Task: estimate the r2SCAN + SOC result for PbMgMnCl6 in P-31c.
Answer: magnetocrystalline anisotropy coefficient -0.056 MJ/m³ and magnetocrystalline energy -0.078 meV per magnetic atom

Q: What does r2SCAN + SOC give for MnGa₂Br₆ in C2/c?
A: The magnetocrystalline anisotropy coefficient is 0.060 MJ/m³ and the magnetocrystalline energy is 0.10 meV per magnetic atom.

Task: estimate the r2SCAN + SOC result for Hf3ZrMn2 in P4/mmm.
Answer: magnetocrystalline anisotropy coefficient 3.33 MJ/m³

Task: estimate the r2SCAN + SOC result for Y2CrAlC in P4/mmm.
Answer: magnetocrystalline anisotropy coefficient -0.30 MJ/m³ and magnetocrystalline energy -0.18 meV per magnetic atom

Q: What does r2SCAN + SOC give for C₈H₁₀MnN₁₂ in P-1?
A: The magnetocrystalline anisotropy coefficient is 0.035 MJ/m³, the magnetocrystalline energy is 0.068 meV per magnetic atom and the magnetization due to electron spin is 0.19 T.

Task: estimate the r2SCAN + SOC result for Fe₄Ni₇Cu in P-1.
Answer: magnetocrystalline anisotropy coefficient 0.19 MJ/m³, magnetocrystalline energy 0.014 meV per magnetic atom, anisotropy field 0.33 T, hardness parameter κ 0.34, theoretical maximum energy product 296 kJ/m³ and magnetization due to electron spin 1.46 T

Task: estimate the r2SCAN + SOC result for K3Li2RuF9 in P-3m1.
Answer: magnetocrystalline anisotropy coefficient -6.05 MJ/m³, magnetocrystalline energy -7.6 meV per magnetic atom and magnetization due to electron spin 0.12 T

Task: estimate the r2SCAN + SOC result for NbCrPt2 in P4/mmm.
Answer: magnetocrystalline anisotropy coefficient -3.35 MJ/m³, magnetocrystalline energy -1.3 meV per magnetic atom and magnetization due to electron spin 0.38 T